DFT results

According to HSE06, a neutral palladium monovacancy (site 3 of 3) in Ba2SrPd4Sn3 [P-4m2, No. 115] (supercell size: 30 atoms, reference: pure elements) (remark: doubtful: it includes the strain energy of another functional's geometry) has an E_f of 1.4 eV.
At the r2SCAN level, NaTbS2 [R-3m, No. 166] shows a B/G of 1.48, a longitudinal sound velocity of 4.57 km s⁻¹, a S-wave velocity VS of 2.72 km s⁻¹, a Debye sound velocity vD of 3.02 km s⁻¹, a characteristic Debye temperature Θ of 316 K and a theoretical minimum κL of 0.69 W m⁻¹ K⁻¹.
At the PBEsol level, Y2ScZn6Al6 [Fmmm, No. 69] (under uniaxial strain of +2.4% in the [001] direction, other dimensions fixed) shows an average DOS within approximately ±0.4 eV of the Fermi level of 0.296 states/eV per atom, a strain energy Es of 5.129 meV atom⁻¹ and a uniaxial stress σ (positive in tension) of 3.573 GPa.
At the r2SCAN+rVV10 with HSE06 band edges level, F-43m AlSb(111)B on P63/mmc MoS2(0001) shows a valence-band offset (AlSb minus MoS2) of 1.10 eV and a conduction-band offset (AlSb minus MoS2) of 1.21 eV.